Calculations on CuLuSb2 (P4/nmm, tetragonal) with r2SCAN yield an E_hull of 37 meV per atom, an atomization energy per atom of 3.90 eV per atom, a density of states at the Fermi energy of 0.28 per eV per atom, an unenhanced Sommerfeld coefficient γ of 2.68 mJ/(mol K²), a density of 9.10 g/cm3 and a DFT+SOC formation energy of -0.566 eV per atom.